DFT results

Formula & Space group & Theory & Result \\
\hline
LaYAl2 & Amm2 & r2SCAN meta-GGA & net magnetization 0.034 T; spin polarization P at the Fermi energy 2 % \\
LiBeAs & P4/nmm & r2SCAN meta-GGA & rms displacement of Li along c at 298 K 0.128 Å; 298 K rms displacement ⟨u_⊥c²⟩^(1/2) of lithium atoms 0.153 Å; rms displacement of Be along c at 298 K 0.102 Å; 298 K rms displacement ⟨u_⊥c²⟩^(1/2) of beryllium atoms 0.101 Å; rms displacement of As along c at 298 K 0.084 Å; 298 K rms displacement ⟨u_⊥c²⟩^(1/2) of arsenic atoms 0.084 Å \\